Calculations on TmCo2Si2 in I4/mmm with r²SCAN yield a states at the Fermi level of 0.40 per eV per atom.